Computed values

Task: estimate the r²SCAN result for MnFe<sub>2</sub>Pd<sub>5</sub> (Pbam, orthorhombic).
Answer: unit cell volume 230.6 Å³ and number of formula units Z 2